First-principles data

According to r2SCAN, Ca3Ag6Sn5 (Immm) has an average volume per atom of 23.2 Å^3/atom. At the r²SCAN+rVV10 level, BaLaMnSe3 (Cmcm) shows a total magnetic moment per atom of 0.67 μB/atom. At the r²SCAN+rVV10 level, I41/amd Sn(100) on R-3m TlSbTe2(01-12) shows a smallest cross-interface atomic separation of 2.98 Å and an interface dipole of -0.252 eV. At the r²SCAN+rVV10 level, Sr2CaZnN (P4/mmm) shows an imaginary part of the interband dielectric function at 3 eV of 7.6 and an imaginary part of the interband dielectric function at 5 eV of 3.2. According to r²SCAN+U+rVV10, Co5MnO12 (C2/m) has a shortest Co–O distance of 1.86 Å and a shortest Mn–O distance of 1.89 Å. At the BEEF-vdW level, PbMg2ZnSe4 (Pm) shows an electron band mass of 0.27 m_e. At the r²SCAN+rVV10 level, CsGeBrF2 (P21/m) shows an electron band mass of 0.86 m_e. At the HSE06 level, ScVF6 (Fm-3m) shows a calculated energy gap of 3.56 eV. At the r²SCAN+rVV10 with HSE06 band edges level, In-site vanadium in Sr3In2P4 (Pnnm) shows a zero-phonon line for electron capture in charge state +1 of 0.73 eV, a lattice relaxation energy for electron capture by the +1 charge state of 0.36 eV, a mean phonon energy E_ph for capture of an electron by the +1 charge state of 33 meV, a lower bound on the Huang–Rhys factor S for electron capture in charge state +1 of 10.7, a classical electron capture barrier for charge state +1 of 0.10 eV and a free-to-bound emission peak (radiative electron capture, initial q = +1) of 0.38 eV. According to r2SCAN, CuAuSb (P4/nmm) has an unscreened Drude plasma energy of 7.18 eV, a smallest principal Drude plasma energy ħω_p of 6.73 eV, a lowest bulk plasmon energy of 13.79 eV, a quasi-static Q_LSPR (−ε_1/ε_2) at 633 nm of 0.51, an opaque-surface solar absorptance α_sol of 29 % and a T_vis of a 10 nm film of 17 %. At the PBEsol level, Sc5Pt4Sn (P4/mmm) (+0.8% uniaxial strain parallel to [100]) (remark: doubtful: the k-mesh, or the interpolation on it, may be too coarse) shows an average volume per atom of 18.3 Å^3/atom. At the MACE-MPA-0 (machine-learned potential) level, MnNiS2O8 (P-3m1) shows a lowest Γ-point phonon frequency excluding acoustic modes (imaginary reported as negative) of -36.81 cm-1. According to r²SCAN+U, Y2FeRuO7 (Imma) has a formation enthalpy of -2.62 eV per atom. According to r2SCAN, MnFeP2 (P21/m) has a ρλ figure of merit along the worst transport axis of 49.3 ×10⁻¹⁶ Ω m². At the r²SCAN+rVV10 level, CsCu2ICl2 (P21/m) shows a formation enthalpy of -1.08 eV per atom. According to r2SCAN, ScZr4 (I4/m) has an average volume per atom of 23.4 Å^3/atom. At the r²SCAN+U+rVV10 level, CsTl2MnBr5 (I4/mcm) shows a mean atoms-in-molecules (AIM) charge on Cs of 0.84 e, a mean atoms-in-molecules (AIM) charge on Tl of 0.70 e, a mean atoms-in-molecules (AIM) charge on Mn of 1.29 e and a mean atoms-in-molecules (AIM) charge on Br of -0.71 e. At the HSE06 + spin-orbit coupling level, Zn2Sn2Sb3P (C2) shows an undoped Seebeck coefficient along the third-best conducting direction at 300 K of -708 μV K⁻¹, an undoped Seebeck coefficient along the third-best conducting direction at 600 K of -351 μV K⁻¹ and an undoped Seebeck coefficient along the third-best conducting direction at 900 K of -230 μV K⁻¹. According to r2SCAN, SrMgO2 (Pnma) has an average volume per atom of 13.2 Å^3/atom. At the r2SCAN level, Cs2ZnRu(CN)6 (Fm-3m) shows a formation enthalpy of -0.25 eV per atom. According to r2SCAN, MgHg7S5Se3 (P3m1) (remark: doubtful) has a formation enthalpy of -0.37 eV per atom. According to PET-OMat-S (machine-learned potential), TiWSi2O8 (Imm2) (1/1 superlattice) has a max. Γ phonon freq. (computed cell) of 878.6 cm-1. At the r2SCAN level, Fe5Ni6Sn (C2/m) shows an average volume per atom of 11.9 Å^3/atom. According to r2SCAN, Mn2SeS (Pmma) has a bulk modulus K of 17 GPa.